{"compound": "Ba4SnSb", "space_group": "I41/amd", "method": "r2SCAN+rVV10, for the best-conducting or the mean polarisation", "photon energy at which the interband ε2 reaches 1 for the best-conducting or the mean polarization [eV]": 0.90, "energy ħω_pl of the lowest plasma resonance (highest-conductivity or mean polarisation) [eV]": 0.59}